At the DFT-LDA level, cubic perovskite Rh3YB shows a unit-cell volume (Z = 1) of 70.08 Å³.
At the r2SCAN+rVV10 level, GeAs2Te5 in Pnma shows a unit-cell volume (32 atoms) of 1191 Å³.
At the DFT (PBE) level, orthorhombic Sn2Si3 in Imm2, orthorhombic shows a unit-cell volume of 523.3 Å³ and a number of formula units Z of 4.
At the DFT (PBEsol) level, orthorhombic TiTb2N2S2 in Cmce, orthorhombic shows a unit-cell volume of 437.9 Å³ and a number of formula units Z of 4.